Crystal & Space group & System & Functional & Remark & Result \\
\hline
(11-2)-oriented Hf7N8 surface & P-1, No. 2 & - & r²SCAN & - & work function 2.17 eV \\
BaSb2O6 (11-20) (P-31m) with a LaGaO3 (110) (Pnma) overlayer & - & - & r2SCAN+rVV10 & - & work of separation per unit area 1.86 J/m²; shortest interfacial contact distance 1.83 Å; interface dipole barrier -0.97 eV \\
K3LaPu2S6 & C2/m & - & r2SCAN+rVV10 & - & valence-band effective DOS at 300 K 1.9e+20 cm^-3; valence-band separation Ev1 − Ev2 within the VBM spin channel 0.00 eV; absolute energy difference between the majority- and minority-spin VBMs 1.71 eV \\
beta-CuSCN & P6_3mc, No. 186 & - & r2SCAN with HSE06 band edges & - & Fermi-level limit for hole doping measured upward from the top of the valence band -0.68 eV; n-type Fermi-level limit below the conduction band edge 1.97 eV \\
NbMg2LaN4 & Pmn2_1, No. 31 & Co_Mg & HSE06 & - & (2+/+) thermodynamic transition level above the valence band edge 0.10 eV; (2+/+) thermodynamic transition level below the conduction band edge 3.40 eV; (+/0) thermodynamic transition level above the valence band edge 0.82 eV; donor ionization energy (+/0) 2.69 eV; acceptor ionization energy (0/-) 2.93 eV; (0/-) thermodynamic transition level below the conduction band edge 0.58 eV \\
MoFePb2O6 & C2/m, No. 12 & - & r2SCAN+U & - & E_form -1.64 eV atom⁻¹ \\
Mn4SrSb12 & Im-3, No. 204 & - & r²SCAN & - & E_form -0.19 eV atom⁻¹ \\
PtCoO2 on diamond(001) & - & - & r²SCAN & - & specific interfacial energy 2.39 J/m² \\
TbNiAl4 & Cmcm & - & r²SCAN & - & unscreened Drude plasma frequency ħω_p 4.33 eV; lowest principal unscreened plasma frequency 2.98 eV; lowest bulk plasmon energy 15.76 eV; solar energy absorption of an opaque layer 39 %; visible transmittance T_vis at a film thickness of 10 nm 18 %; spectral width of the hyperbolic regime 0.00 eV \\
(010)-oriented OsTe2 surface & Pnnm, No. 58 & d_slab = 6.4 Å & HSE06 & doubtful: it includes the strain energy of another functional's geometry & specific surface energy 1.20 J/m² \\
Be2CdCaF8 & I-4m2, No. 119 & - & r²SCAN & - & atomic volume 11.9 Å³ per atom \\
BiNiSr2N & P4/mmm, No. 123 & - & r²SCAN & - & reflectivity (450 nm) 36 %; reflectivity (550 nm) 47 %; reflectivity (633 nm) 48 %; reflectivity (650 nm) 49 % \\
Ag2GeTe2Se & Cmc2_1, No. 36 & - & HSE06 with spin–orbit coupling & - & thermopower S (undoped, c direction, 300 K) -712 uV/K; thermopower S (undoped, c direction, 600 K) -343 uV/K; thermopower S (undoped, c direction, 900 K) -214 uV/K \\
SnNi14Sb & P4/mmm, No. 123 & - & r²SCAN & - & average partial charge on nickel by Bader partitioning -0.06 e; average partial charge on tin by Bader partitioning 0.54 e; average partial charge on antimony by Bader partitioning 0.31 e \\
Ni3CrSe2S2 & Cmm2, No. 35 & - & MS1 & - & calculated energy gap 0.00 eV \\
CuAu7 & Fm-3m & - & r²SCAN & - & imaginary part of the interband dielectric function at 3 eV 7.7; imaginary part of the interband dielectric function at 5 eV 4.5 \\
ZnCdCe2As2O2 & P-4m2, No. 115 & - & r²SCAN & - & atomic volume 19.5 Å³ per atom \\
CuMgP2O7 & P-1 & - & r²SCAN & - & B/G 1.43; P-wave velocity VP 6.03 km s⁻¹; transverse elastic wave velocity vt 3.62 km s⁻¹; average acoustic velocity 4.01 km s⁻¹; TD 532 K; minimum lattice thermal conductivity 1.5 W m-1 K-1 \\
PtNi3 & I4/mmm, No. 139 & - & r²SCAN & - & imaginary part of the interband dielectric function at 0.5 eV 108; imaginary part of the interband dielectric function at 0.75 eV 46; imaginary part of the interband dielectric function at 1 eV 39; imaginary part of the interband dielectric function at 1.25 eV 38; imaginary part of the interband dielectric function at 1.5 eV 33; imaginary part of the interband dielectric function at 2 eV 24 \\
Ca2YSbO6 & Pc & - & r²SCAN & - & Froehlich coupling parameter of the electron polaron 2.62; electron polaron binding energy Ep 150 meV; effective mass of the electron polaron 0.87 m_0; mean polar LO phonon energy 55 meV \\
PtV3Hf2 & R-3m, No. 166 & -1.5% uniaxial deformation along [0001] & OFR2 & - & calculated energy gap 0.00 eV \\
Zr0.8P0.2O1.28N0.55 deposited on GaN & - & - & r²SCAN & a learned potential made the glass & gate dielectric density 4.805 g/cm^3; ε_inf (insulator) 4.807 \\
YCuPb & P63mc & - & HSE06 with spin–orbit coupling & - & undoped a-axis Seebeck coefficient at 300 K -15 uV/K; undoped a-axis Seebeck coefficient at 600 K -27 uV/K; undoped a-axis Seebeck coefficient at 900 K -34 uV/K; thermopower S (undoped, c direction, 300 K) -15 uV/K; thermopower S (undoped, c direction, 600 K) -27 uV/K; thermopower S (undoped, c direction, 900 K) -32 uV/K \\
Ir9RuCr2 & P4/mmm, No. 123 & - & r2SCAN with spin–orbit coupling & - & μ_orb of Cr (spins ∥ c) 0.056 μ_B; Cr orbital magnetic moment (spin quantization axis along [110]) 0.060 μ_B \\
PdCa2F6 & Cmce, No. 64 & holes & r2SCAN with spin–orbit coupling & The undoped crystal's own electrons and holes change the coefficient by 10 μV/K or more up to 10¹⁸ per cm³ at 900 K, and the second set's often at heavier doping and lower temperature too. Those values hang on the gap, and on giving electrons and holes the same relaxation time. r2SCAN usually makes a gap too narrow. HSE06 gives these bands a gap of 3.76 eV; The holes are so heavy that they may hop rather than move in bands, which the calculation assumes & thermopower S with 1e+18 carriers/cm³ at 900 K 709 uV/K; thermopower S with 1e+19 carriers/cm³ at 900 K 636 uV/K; thermopower S with 1e+20 carriers/cm³ at 900 K 439 uV/K; thermopower S with 1e+21 carriers/cm³ at 900 K 236 uV/K \\
HfCaO3 & R-3, No. 148 & - & r2SCAN with spin–orbit coupling & - & VB spin splitting 0.00 meV; valence-band spin-splitting strength αv 0.00 eV Å; conduction band spin-splitting energy 0.00 meV; conduction-band spin-splitting coefficient α 0.00 eV Å \\
Hf2Y2O5Se2 & I4/mmm, No. 139 & Hf_Y, at the allowed chemical potentials that minimize its formation energy & r2SCAN with HSE06 band edges & further charges may be stable & formation energy in the +1 charge state with the Fermi level at the valence band maximum -0.56 eV; formation energy in the 0 charge state with the Fermi level at the valence band maximum 1.93 eV; formation energy in the -1 charge state with the Fermi level at the valence band maximum 5.18 eV \\
CrV2WN4 & P-6m2 & - & r²SCAN & - & density of states within about 0.4 eV of the Fermi energy 0.514 states/eV per atom \\
BaTe2O6 & Cmcm & interstitial H, in the growth that favours it most & r2SCAN with HSE06 band edges & further charges may be stable & midgap formation energy 0.02 eV \\
ZrHf3C2Se2 & P3m1, No. 156 & - & r²SCAN & - & DOS at the Fermi level 0.16 per eV per atom \\
NbTaN2 & P321, No. 150 & As_N (next to 2 Nb and 3 Ta), site fraction 1/18 & HSE06 & - & density of states within about 0.4 eV of the Fermi energy 0.110 states/eV per atom \\
La4P3 & R-3m, No. 166 & - & r2SCAN+rVV10 & - & optical dielectric constant (real part, 633 nm) 6.8; imaginary part of the dielectric function at 633 nm 5.0 \\